First-principles data

compound	space group	case	theory	remark	result
In0.6875Al0.3125As/InAs0.25P0.75 on InP(110)	-	-	HSE06+SOC	-	electron barrier from the first layer into the second -0.100 eV; hole barrier from the first layer into the second 0.190 eV; computed first layer's gap 1.024 eV; computed second layer's gap 1.114 eV
MoB3	R-3m	+0.8% biaxial strain in the (0001) plane	GGA-PBEsol	-	density of states within about 0.2 eV of the Fermi level 0.117 states/eV per atom; energy relative to the unstrained cell 2.166 meV/atom; mean in-plane stress, positive in tension 4.746 GPa
hexagonal InGaO3	P63/mmc	(10-12) surface	r2SCAN meta-GGA	-	surface energy 1.42 J/m²
Al4Cu2Hf3	C2/m	-	r2SCAN meta-GGA	-	nearest neighbours (Cu–Al) 2.42 Å; nearest neighbours (Hf–Cu) 2.87 Å; nearest neighbours (Hf–Al) 2.89 Å
Ba2GaSn3	Pmm2	-	r2SCAN meta-GGA	-	field gradient Vzz (Ga) -2.25 ×10²¹ V/m²; field gradient's asymmetry (Ga) 0.66; quadrupole coupling size (Ga) 9.31 MHz; highest NQR line (Ga) 4.98 MHz
LaI	P63/mmc	-	r²SCAN+rVV10	without LO-TO splitting	highest zone-center phonon 139 cm⁻¹
O16Sn7Ti	Immm	fluorine atom occupying an oxygen lattice site (FO), Wyckoff position 8l (0, 0.19, 0.12), growth limit with the lowest defect formation energy	r²SCAN with HSE06 band edges	further charges may be stable	formation energy with Fermi level in mid gap -0.96 eV
Cs3F6N3O9Sb2	C2/c	-	HSE06 hybrid DFT	-	computed band gap 4.68 eV